Calculated properties

| Formula | Symmetry | Functional | Result |
|---|---|---|---|
| Ca2NiAg | Pnma | DFT (r2SCAN) | cell volume V 398.2 Å³; number of atoms in the cell 16; volume per atom 24.89 Å³ |
| PtInSn | I-4m2 | DFT (PBEsol) | unit-cell volume (6 atoms) 131.2 Å³ |
| Cs8Hg7TcH8F48 | Cm | DFT (r2SCAN) | cell volume V 2373 Å³; number of formula units Z 2 |
| AsTe<sub>2</sub> | C2/m | rVV10 | unit-cell volume (24 atoms) 779.5 Å³ |
| InAl4Sb5 | I-4 | LAK | unit cell volume 639.2 Å³; number of atoms in the cell 20; volume per atom 31.96 Å³ |
| Zr<sub>8</sub>Co<sub>7</sub>Bi<sub>8</sub> | F-43m | BEEF-vdW | unit cell volume 1942 Å³; number of atoms in the cell 92 |
| KF | Fm-3m | DFT (r2SCAN) | unit-cell volume 150.4 Å³; number of formula units Z 4; volume per atom 18.80 Å³ |
| SrNiGeN | P4/nmm | DFT (r2SCAN) | cell volume 130.2 Å³; number of formula units Z 2 |